Simulation summary

## KCuF6 (R-3, rhombohedral)
DFT-PBEsol results
remark: doubtful: two programs disagree under PBEsol
unit cell volume (hexagonal axes): 332.9 Å³
number of formula units Z: 3

## SmPt3Se4 (Pm-3n)
DFT-r2SCAN results
cell volume: 343.5 Å³
number of formula units Z: 2

## LuMoN3 (Ama2, orthorhombic)
r2SCAN+rVV10 results
cell volume (20 atoms): 277.4 Å³

## Mg7Ni4V4O17 (P-1, triclinic)
DFT-HSE06 results
cell volume V (32 atoms): 311.7 Å³

## ZrO2 (P42/nmc)
SevenNet-0 (machine-learned potential) results
conventional cell volume: 70.51 Å³
number of atoms in the cell: 6

## InScPBr (P4mm)
rev-vdW-DF2 results
unit cell volume (Z = 1): 110.8 Å³
volume per atom: 27.71 Å³

## Cd2ZnSe3 (P3m1)
Stillinger-Weber (force field) results
unit cell volume: 310.7 Å³
number of atoms in the cell: 12

## CdHgS2 (Pmn21)
PBEsol+D3 results
cell volume: 196.0 Å³
number of formula units Z: 2

## RbScMnF6 (Imma, orthorhombic)
PBE+U results
unit-cell volume (Z = 4): 656.6 Å³
volume per atom: 18.24 Å³

## SrLiSeF (P4/nmm, tetragonal)
DFT-r2SCAN results
cell volume (8 atoms): 152.4 Å³
volume per atom: 19.05 Å³

## CaPr2Y2Zn3 (P4/mmm, tetragonal)
DFT-r2SCAN results
unit cell volume (Z = 1): 220.6 Å³
volume per atom: 27.58 Å³

## ordered Ga0.5Al0.5N (P3m1, trigonal)
DFT (LDA) results
conventional cell volume (4 atoms): 42.81 Å³

## tetragonal lead titanium oxide
DFT-PBEsol results
volume of the conventional unit cell: 62.93 Å³
number of atoms in the cell: 5

## NaLa2TlSe3S (P1, triclinic)
DFT-HSE06 results
unit cell volume (16 atoms): 483.1 Å³

## PbTm2S4 (Pnma, orthorhombic)
DFT-r2SCAN results
volume of the conventional unit cell: 666.1 Å³
number of atoms in the cell: 28

## AlB2-type ScZn2
DFT-r2SCAN results
cell volume V: 51.31 Å³
number of atoms in the cell: 3

## WPd6Ga (P4/mmm, tetragonal)
DFT-PBEsol results
unit-cell volume: 116.0 Å³
number of formula units Z: 1

## Cs2CrPu2S6 (C2/m, monoclinic)
r2SCAN+rVV10 results
volume of the conventional unit cell (Z = 2): 639.1 Å³

## V3GaN (Pm-3m)
DFT-r2SCAN results
unit cell volume (5 atoms): 61.85 Å³

## LaYCu2Bi4 (P4mm, tetragonal)
r2SCAN+rVV10 results
cell volume V: 202.6 Å³
number of formula units Z: 1

## MgPtAu4 (Cmmm, orthorhombic)
DFT-r2SCAN results
unit cell volume (Z = 2): 202.2 Å³

## Y3RhAgPdGa3 (P-6, hexagonal)
DFT-HSE06 results
unit cell volume (9 atoms): 179.2 Å³

## Ti2HgN (P63/mmc)
DFT-r2SCAN results
cell volume V (8 atoms): 113.3 Å³

## K2ZrS3 (P21/m, monoclinic)
rev-vdW-DF2 results
conventional cell volume (12 atoms): 299.9 Å³

## InAlSbAs (P3m1, trigonal)
PET-OMat-S+D3(BJ) (machine-learned potential) results
cell volume: 115.1 Å³
number of formula units Z: 1
volume per atom: 28.78 Å³

## Cs5AgSeS2 (Cm, monoclinic)
PET-OMAD-S+D3(BJ) (machine-learned potential) results
cell volume (18 atoms): 657.7 Å³

## Nb3Ta2Mo2 (R-3m, rhombohedral)
DFT-r2SCAN results
volume of the conventional unit cell (hexagonal axes, Z = 3): 361.7 Å³
volume per atom: 17.22 Å³

## GeSi2 (P-3m1, trigonal)
PET-MAD-S 1.6 (machine-learned potential) results
unit cell volume: 125.8 Å³
number of atoms in the cell: 6

## LaSc2Ni (P4/mmm, tetragonal)
BEEF-vdW results
unit-cell volume (4 atoms): 92.24 Å³
volume per atom: 23.06 Å³

## Y2IrAgGa4 (Amm2)
DFT-r2SCAN results
volume of the conventional unit cell (16 atoms): 297.1 Å³

## Mg2GaSbN4 (Pmn21)
DFT-HSE06 results
unit cell volume (Z = 2): 204.6 Å³

## MnPtSe2 (Pmma, orthorhombic)
DFT-PBEsol results
conventional cell volume: 140.9 Å³
number of atoms in the cell: 8